First-principles data

At the r2SCAN shifted to the HSE06 gap level, Sc3NpS6 (space group P21/m) shows a calculated optical absorption onset relative to Eg of 0.15 eV, a direct absorption edge (α = 10 μm⁻¹) of 2.61 eV, a linear absorption coefficient (direct transitions, 589 nm) of 4.1 per μm and a theoretical maximum power conversion efficiency of a 0.5 μm thick solar cell from direct absorption of 26.2 %.
According to r2SCAN shifted to the HSE06 gap, BiMg2RhO6 (space group R3) has a calculated optical absorption onset relative to Eg of 0.22 eV, a direct absorption edge (α = 10 μm⁻¹) of 1.75 eV, a linear absorption coefficient (direct transitions, 589 nm) of 46 per μm and a theoretical maximum power conversion efficiency of a 0.5 μm thick solar cell from direct absorption of 24.6 %.
At the r2SCAN+U shifted to the HSE06 gap level, Bi2FeCrO6 (space group R3) shows a calculated optical absorption onset relative to Eg of 0.08 eV, a direct absorption edge (α = 10 μm⁻¹) of 3.01 eV, a linear absorption coefficient (direct transitions, 589 nm) of 0.00 per μm and a theoretical maximum power conversion efficiency of a 0.5 μm thick solar cell from direct absorption of 7.5 %.
According to r2SCAN shifted to the HSE06 gap, La6FeGe2S14 (space group P3) has a calculated optical absorption onset relative to Eg of 0.79 eV, a direct absorption edge (α = 10 μm⁻¹) of 4.06 eV, a linear absorption coefficient (direct transitions, 589 nm) of 0.00 per μm and a theoretical maximum power conversion efficiency of a 0.5 μm thick solar cell from direct absorption of 2.4 %.